| Compound | Symmetry | Functional | Result |
|---|---|---|---|
| orthorhombic CuMg2AlS4 | Pmn2_1, orthorhombic | r2SCAN meta-GGA | unit cell volume 326.9 Å³; number of formula units Z 2; volume per atom 20.43 Å³ |
| trigonal AuCuSn2 | P-3m1, trigonal | MACE-MPA-0 (machine-learned potential) | cell volume V (4 atoms) 86.10 Å³ |
| K2CdSnO4 | I-4 | DFT-LDA | unit cell volume 272.8 Å³; number of formula units Z 2 |
| tetragonal KMg4Bi3 | P4/mmm, tetragonal | r2SCAN+D3(BJ) | conventional cell volume (8 atoms) 250.0 Å³ |
| rhombohedral La2MnFeO6 | R-3, rhombohedral | DFT (PBEsol) | volume of the conventional unit cell (hexagonal axes, 30 atoms) 342.1 Å³ |
| tetragonal KCu3O4 | P4/mmm, tetragonal | HSE06 hybrid DFT | volume of the conventional unit cell (8 atoms) 120.9 Å³; volume per atom 15.11 Å³ |
| RhRu7 | Fm-3m | MACE-MPA-0 (machine-learned potential) | unit-cell volume (32 atoms) 449.6 Å³ |
| tetragonal Sn4SSe3 | P4/mmm, tetragonal | PET-OMAD-S (machine-learned potential) | cell volume 205.3 Å³; number of atoms in the cell 8 |
| B2 PdLi | - | MACE-MPA-0 (machine-learned potential) | cell volume 26.94 Å³; number of atoms in the cell 2 |
| B2 ScAl | Pm-3m | r2SCAN meta-GGA | volume of the unit cell 38.28 Å³; number of formula units Z 1 |
| Hg2PH | R3m | PET-MAD-S 1.6 (machine-learned potential) | unit cell volume (hexagonal axes) 246.0 Å³; number of atoms in the cell 12 |
| hexagonal YNi2Cd | P6_3/mmc, hexagonal | r2SCAN meta-GGA | unit cell volume (Z = 2) 138.9 Å³ |
| rhombohedral LiNb6C5O2 | R-3m, rhombohedral | r2SCAN meta-GGA | unit cell volume (hexagonal axes, Z = 3) 460.3 Å³ |
| tetragonal MgHg2BeO4 | I-42m, tetragonal | r2SCAN meta-GGA | unit cell volume (Z = 2) 202.1 Å³ |
| orthorhombic Th2FeReB8 | Amm2, orthorhombic | DFT (PBEsol) | conventional cell volume (24 atoms) 254.5 Å³ |
| monoclinic CsCl4F | C2/m, monoclinic | r2SCAN+rVV10 | volume of the unit cell (12 atoms) 385.1 Å³ |
| hexagonal NbCu2 | P6/mmm, hexagonal | r2SCAN meta-GGA | unit-cell volume (Z = 1) 40.64 Å³; volume per atom 13.55 Å³ |
| monoclinic NbWS4 | Pm, monoclinic | GFN1-xTB (tight binding) | cell volume 98.31 Å³; number of atoms in the cell 6 |
| cubic PdPtBe4 | F-43m, cubic | r2SCAN meta-GGA | unit cell volume 241.7 Å³; number of atoms in the cell 24 |
| orthorhombic Nb2Cu2B | Cmcm, orthorhombic | r2SCAN meta-GGA | unit cell volume (20 atoms) 261.4 Å³ |
| BaSrIn2O5 | Cm | DFT (PBE) | unit cell volume 611.5 Å³; number of formula units Z 4 |
| K2Cu6P5 | I4/mmm | r2SCAN meta-GGA | volume of the conventional unit cell 465.9 Å³; number of atoms in the cell 26 |
| orthorhombic Lu3TaO7 | C222_1, orthorhombic | DFT (PBEsol) | volume of the unit cell (Z = 4) 557.8 Å³ |
| tetragonal SrAu2Zn2 | P4/nmm, tetragonal | DFT (PBEsol) | cell volume (10 atoms) 207.5 Å³ |